Computed values

When O7 Sm2 V2 (Fd-3m, No. 227) is calculated with r2SCAN+U, the unit-cell volume is 1044 Å³, the number of formula units Z is 8 and the volume per atom is 11.86 Å³.

We ran r2SCAN+D3(BJ) on Nb4 S7 Se1 (Cm, No. 8) and found that its volume of the conventional unit cell is 478.6 Å³ and its number of atoms in the cell is 24.

When Mn1 Nb1 O4 (Cmmm, No. 65) is calculated with DFT-PBE (remark: not the ground state), the cell volume (12 atoms) is 139.1 Å³.

We ran r2SCAN+rVV10 on Au2 Br3 Se1 (P-1, No. 2) and found that its unit cell volume is 339.2 Å³ and its number of formula units Z is 2.

When Co1 Cr1 Pt2 (I4/mmm, No. 139) is calculated with SevenNet-0 (machine-learned potential) (remark: not the ground state), the cell volume V (8 atoms) is 110.0 Å³.

We ran DFT-r2SCAN on Se1 Ti2 (P6_3/mmc, No. 194) and found that its cell volume V (Z = 2) is 105.2 Å³ and its volume per atom is 17.54 Å³.

When WZrSSe3 (P3m1) is calculated with GFN1-xTB (tight binding) (remark: doubtful: it relaxed to a cell whose proportions differ from the given one's by over 8%), the unit-cell volume is 123.2 Å³ and the number of formula units Z is 1.

When Ir12 Mn1 Ru3 (P4/mmm, No. 123) is calculated with DFT-r2SCAN, the volume of the conventional unit cell (Z = 1) is 224.2 Å³.

When rhombohedral copper scandium oxide is calculated with DFT-PBEsol, the volume of the conventional unit cell (hexagonal axes) is 150.1 Å³ and the number of formula units Z is 3.

We ran r2SCAN+rVV10 on In2Te3 (C2/m) and found that its unit cell volume is 709.6 Å³ and its number of atoms in the cell is 20.

We ran r2SCAN+D4 on Cl5 Ga1 Nb1 O1 (P-1, No. 2) and found that its unit cell volume is 438.2 Å³, its number of atoms in the cell is 16 and its volume per atom is 27.39 Å³.

When Nb3 V4 (R-3m, No. 166) is calculated with DFT-r2SCAN, the unit cell volume (hexagonal axes) is 322.7 Å³, the number of atoms in the cell is 21 and the volume per atom is 15.37 Å³.

When Cu5 Pt6 (P-1, No. 2) is calculated with DFT-r2SCAN, the volume of the unit cell (11 atoms) is 151.1 Å³.

When Ge6 Hf3 Ni7 Zr1 (R-3m, No. 166) is calculated with SevenNet-l3i5 (machine-learned potential), the conventional cell volume (hexagonal axes) is 723.6 Å³, the number of formula units Z is 3 and the volume per atom is 14.19 Å³.

We ran PET-OMat-S (machine-learned potential) on WNi3 (P63/mmc) and found that its unit cell volume (Z = 2) is 95.19 Å³.

We ran DFT-r2SCAN on Al2 In1 Na1 Se4 (I422, No. 97) and found that its cell volume (16 atoms) is 395.7 Å³ and its volume per atom is 24.73 Å³.

We ran DFT-r2SCAN on Bi3 S4 (P2_1/m, No. 11) and found that its volume of the conventional unit cell (Z = 2) is 390.3 Å³.

We ran EAM (force field) on Au3 Mo2 Ni3 (Pmmn, No. 59) (remark: doubtful: it relaxed to a cell whose proportions differ from the given one's by over 8%) and found that its volume of the conventional unit cell (Z = 2) is 238.3 Å³ and its volume per atom is 14.89 Å³.

When platinum(II) sulfide (P4_2/m, No. 84) is calculated with PET-MAD-S 1.6 (machine-learned potential), the unit cell volume (16 atoms) is 275.4 Å³.

We ran DFT-r2SCAN on Al2 O6 Sr1 Ti1 (R-3, No. 148) and found that its unit-cell volume (hexagonal axes) is 377.8 Å³ and its number of formula units Z is 3.

When Gd1 Sn2 Zn1 (P4/nmm, No. 129) is calculated with MACE-MPA-0 (machine-learned potential), the unit cell volume (Z = 2) is 190.8 Å³.

We ran DFT-r2SCAN on Ba1 Ga3 Pt1 (Cmcm, No. 63) and found that its volume of the conventional unit cell is 433.2 Å³ and its number of formula units Z is 4.

When Al1 In1 Li2 S1 Se3 (P1, No. 1) is calculated with PET-OMat-S (machine-learned potential), the unit-cell volume is 195.0 Å³, the number of atoms in the cell is 8 and the volume per atom is 24.37 Å³.

When Sn6O (P-31c) is calculated with GFN1-xTB (tight binding), the unit cell volume is 251.3 Å³, the number of atoms in the cell is 14 and the volume per atom is 17.95 Å³.